Calculated properties

| formula | symmetry | method | Sommerfeld coefficient γ [mJ/(mol K²)] |
|---|---|---|---|
| Cu3TaTi4 | P4/mmm, no. 123 | PBEsol+DMFT | 31.952 |